First-principles data

We ran DFT (r2SCAN) on AgRu(PO₄)₂ (#12) (for T = 300 K) and found that its a-axis κ_ph within one 100 nm crystallite is 2.3 W/m·K, its b-axis lattice thermal conductivity of a single 100 nm grain is 3.8 W/m·K and its single-grain lattice thermal conductivity κ_l (c axis, 100 nm grain) is 1.6 W/m·K.
When YbHCl (#129) (for T = 300 K) is calculated with DFT (r2SCAN), the a-axis κ_ph within one 100 nm crystallite is 2.9 W/m·K, the b-axis lattice thermal conductivity of a single 100 nm grain is 2.9 W/m·K and the single-grain lattice thermal conductivity κ_l (c axis, 100 nm grain) is 0.97 W/m·K.
When double perovskite Ca₂FeSbO₆ (for T = 600 K) is calculated with r²SCAN+U, the a-axis κ_ph within one 100 nm crystallite is 2.8 W/m·K, the b-axis lattice thermal conductivity of a single 100 nm grain is 2.7 W/m·K and the single-grain lattice thermal conductivity κ_l (c axis, 100 nm grain) is 2.9 W/m·K.
We ran DFT (r2SCAN) on BaPbGeO4 (P212121) (at 300 K) and found that its a-axis κ_ph within one 100 nm crystallite is 0.96 W/m·K, its b-axis lattice thermal conductivity of a single 100 nm grain is 0.85 W/m·K and its single-grain lattice thermal conductivity κ_l (c axis, 100 nm grain) is 1.1 W/m·K.
When CuAuS4 (P2/c) (at 600 K) is calculated with DFT (r2SCAN), the a-axis κ_ph within one 100 nm crystallite is 2.4 W/m·K, the b-axis lattice thermal conductivity of a single 100 nm grain is 1.2 W/m·K and the single-grain lattice thermal conductivity κ_l (c axis, 100 nm grain) is 2.5 W/m·K.
When Hf₂TiO₆ (#136) (for T = 600 K) is calculated with DFT (r2SCAN), the a-axis κ_ph within one 100 nm crystallite is 2.9 W/m·K, the b-axis lattice thermal conductivity of a single 100 nm grain is 2.9 W/m·K and the single-grain lattice thermal conductivity κ_l (c axis, 100 nm grain) is 3.3 W/m·K.
We ran DFT (r2SCAN) on Si(SeO₃)₂ (#14) (for T = 300 K) and found that its a-axis κ_ph within one 100 nm crystallite is 11 W/m·K, its b-axis lattice thermal conductivity of a single 100 nm grain is 5.0 W/m·K and its single-grain lattice thermal conductivity κ_l (c axis, 100 nm grain) is 8.1 W/m·K.
When Y4C7 (P21/c) (at 300 K) is calculated with DFT (r2SCAN), the a-axis κ_ph within one 100 nm crystallite is 5.7 W/m·K, the b-axis lattice thermal conductivity of a single 100 nm grain is 2.0 W/m·K and the single-grain lattice thermal conductivity κ_l (c axis, 100 nm grain) is 2.4 W/m·K.